vdW-DF2 gives IrMo in #123 a volume of the unit cell of 32.23 Å³, a number of formula units Z of 1 and a volume per atom of 16.12 Å³.
r2SCAN predicts that CdPb4S3Se2 in #160 has a volume of the unit cell (hexagonal axes, 30 atoms) of 791.0 Å³.
r2SCAN+U predicts that CoF6K2Pd in #148 has a cell volume (hexagonal axes) of 431.1 Å³ and a number of formula units Z of 3.
HSEsol predicts that Ni3Se4V in #111 has a volume of the unit cell (8 atoms) of 143.7 Å³.